{"formula": "Ca₃Al₂GaSi₂NbO₁₄", "sg": "C2", "xc": "DFT (r2SCAN)", "remark": "doubtful", "hole effective mass (harmonic mean over directions) [m₀]": 3.312}
{"formula": "La₃TiO₄Cl₅", "sg": "Pnma", "case": "ε_biax = -1% in the (100) plane", "xc": "r2SCAN+D3(BJ)", "hole effective mass (harmonic mean over directions) [m₀]": 0.911, "strain energy per atom [meV per atom]": 1.632, "direction-averaged in-plane stress σip (positive for tension) [GPa]": -1.387}
{"formula": "BSi₂P", "sg": "I4̄2d", "xc": "DFT (r2SCAN)", "hole effective mass (harmonic mean over directions) [m₀]": 0.285}
{"formula": "ScGe₃O₆H₃", "sg": "R3m", "xc": "DFT-LDA", "remark": "doubtful", "hole effective mass (harmonic mean over directions) [m₀]": 4.082}
{"formula": "C15H7Cl2N4O2", "sg": "P21/c", "xc": "rVV10", "remark": "doubtful: the gap is so narrow that the bands may be inverted", "hole effective mass (harmonic mean over directions) [m₀]": 1.034}
{"formula": "CsScS2", "sg": "P63/mmc", "case": "at 0.5 GPa", "xc": "r2SCAN+SOC", "hole effective mass (harmonic mean over directions) [m₀]": 0.677}
{"formula": "InAl₂As₂Sb", "sg": "P3m1", "xc": "mTASK", "hole effective mass (harmonic mean over directions) [m₀]": 0.229}
{"formula": "anti-K2NiF4-type Sr₄Sb₂O", "xc": "DFT (PBEsol)", "hole effective mass (harmonic mean over directions) [m₀]": 0.259}